Task: estimate the r²SCAN, with a core hole result for beta-Ga$_2$Se$_3$ [Cc] (element: Se).
Answer: average Se 3d5/2 binding energy (core-hole method) 53.71 eV and site-to-site spread in Se 3d5/2 binding energy (max − min) 0.77 eV